Simulation summary

With PET-OMat-S (machine-learned potential), we obtain for AuAg$_4$Sn in Pm, No. 6 a unit-cell volume (Z = 1) of 114.1 Å³.